Computed values

Compound, Space group, Theory, ΔH_f [eV atom⁻¹]
intermetallic Li2IrGa, F-43m, r2SCAN, -0.45